Computed values

* triclinic C16H22Ce2O14P4 (P-1): r²SCAN+rVV10 electrons per atom (filled shells, Ce 5d) 1.1, band centre from the valence band top (filled shells, Ce 5d) -6.41 eV, electrons per atom (filled shells, Ce 4f) 1.2, band centre from the valence band top (filled shells, Ce 4f) -0.39 eV, electrons per atom (filled shells, H 1s) 0.5, band centre from the valence band top (filled shells, H 1s) -7.76 eV
* hexagonal Hf6ZnIn2 (P-62m): r²SCAN mean Bader basin volume (Hf) 19.3 Å³, mean Bader basin volume (Zn) 21.2 Å³, mean Bader basin volume (In) 27.0 Å³
* cubic Sc2Tc2O7 (Fd-3m): r²SCAN density 5.44 g/cm³, energy above competing phases 66 meV/atom, cohesive energy 6.28 eV/atom
* monoclinic Ni2Pt6Al (C2/m): r²SCAN sizes of spin moments (with spin-orbit coupling, Ni) 0.96 μB, sizes of spin moments (with spin-orbit coupling, Pt) 0.14 μB, net spin moment (with spin-orbit coupling) 2.55 μB per formula unit
* tetragonal Ag3Hg2In3Te8 (P-4): HSE06 with spin–orbit coupling undoped Seebeck coefficient with scattering by density of states (300 K) -793 μV/K, undoped Seebeck coefficient with scattering by density of states (600 K) -389 μV/K, undoped Seebeck coefficient with scattering by density of states (900 K) -256 μV/K
* tetragonal IrPd3Cu4 (P4/mmm), on the lattice of IrPd3Zn4: WC density of states within about 0.2 eV of the Fermi level 1.278 states/eV per atom
* monoclinic La2CoInO6 (P21/c): r²SCAN+U quadrupole coupling size (Co) 4.26 MHz, highest NQR line (Co) 0.882 MHz, field gradient Vzz (In) 1.02 ×10²¹ V/m², field gradient's asymmetry (In) 0.43, quadrupole coupling size (In) 19.1 MHz, highest NQR line (In) 3.14 MHz
* tetragonal Cu6TaVTe8 (P-4m2): HSE06 calculated smallest direct gap 1.556 eV